DFT results

| Formula | Space group | Method | Largest altermagnetic splitting [eV] | Mean altermagnetic splitting [eV] | Lead of the best altermagnetic order over the best other [meV per magnetic atom] |
|---|---|---|---|---|---|
| CoBr2 | Pnnm | r2SCAN+U+rVV10 | 0.35 | 0.055 | 12.2 |